Computed values

MgVO3 (Cmcm) was studied in r²SCAN+U, where its mean free path at which the normalized cumulative κph reaches 0.5 at 300 K in r²SCAN+U BTE calculations equals 58.5 nm and its four-phonon scattering fraction for heat-carrying modes at 300 K from the Boltzmann transport equation with r2SCAN+U equals 22.6 %.